First-principles data

SCAN+rVV10 run on wurtzite CdTe (P63mc), +1.5% shear strain between [0001] and [11-20] finished: hole effective mass (harmonic mean over directions) = 0.208 m_0, strain energy = 0.024 meV per atom, shear stress = 0.096 GPa [observed: unstrained CdTe (F-43m): hole mass 0.72 m_e]
DFT-PBEsol run on RbIn2GaI4 (P2/m) (remark: doubtful) finished: hole effective mass (harmonic mean over directions) = 0.266 m_0
MGGAC run on Pb1 S3 Se1 Sn2 Zn1 (Cm) (remark: doubtful: the gap is so narrow that the bands may be inverted) finished: hole effective mass (harmonic mean over directions) = 0.246 m_0
r²SCAN+D3(BJ) run on C30H18 (C2/c), pressurized to 8 GPa finished: hole effective mass (harmonic mean over directions) = 0.886 m_0
HSE06+D3 run on AuC6F5 (Cmcm) (remark: doubtful) finished: hole effective mass (harmonic mean over directions) = 0.729 m_0
BEEF-vdW run on LiZnSO4F (C2/c) finished: hole effective mass (harmonic mean over directions) = 1.664 m_0
DFT-r2SCAN run on Ag2 In1 S1 Sc1 Se3 (P1) (remark: doubtful) finished: hole effective mass (harmonic mean over directions) = 0.818 m_0
DFT-PBEsol run on NaClF (I4/mmm), +1.6% biaxial strain in the (110) plane finished: hole effective mass (harmonic mean over directions) = 1.750 m_0, strain energy = 1.109 meV per atom, mean biaxial stress (tension positive) = 0.838 GPa